Al2AmSi2O8 (P-3c1) / r2SCAN meta-GGA / depth of the opposite-spin VBM below the overall VBM 4.64 eV / absolute difference between majority- and minority-spin CBM energies 0.26 eV
MgV2O4 (P1) / r²SCAN+U / depth of the opposite-spin VBM below the overall VBM 0.14 eV / absolute difference between majority- and minority-spin CBM energies 0.01 eV
Eu₅(BO₃)₃Cl (C222₁, #20) / r2SCAN meta-GGA / depth of the opposite-spin VBM below the overall VBM 4.12 eV / absolute difference between majority- and minority-spin CBM energies 0.31 eV
Na₂Tl₂CoF₆ (C2/m, #12) / r²SCAN+U / depth of the opposite-spin VBM below the overall VBM 0.40 eV / absolute difference between majority- and minority-spin CBM energies 0.02 eV
C₁₂H₁₂Br₂Cl₂CuN₂ (P1̄, #2) / r²SCAN+rVV10 / depth of the opposite-spin VBM below the overall VBM 0.58 eV / absolute difference between majority- and minority-spin CBM energies 1.35 eV
Cs₅FeO₄ (P2₁/c, #14) / r²SCAN+U+rVV10 / depth of the opposite-spin VBM below the overall VBM 0.05 eV / absolute difference between majority- and minority-spin CBM energies 0.04 eV
CaMnTi(PO₄)₃ (Cc, #9) / r²SCAN+U / depth of the opposite-spin VBM below the overall VBM 0.92 eV / absolute difference between majority- and minority-spin CBM energies 1.09 eV
MnCr₃O₈ (Cmc2₁, #36) / r²SCAN+U / depth of the opposite-spin VBM below the overall VBM 1.17 eV / absolute difference between majority- and minority-spin CBM energies 1.70 eV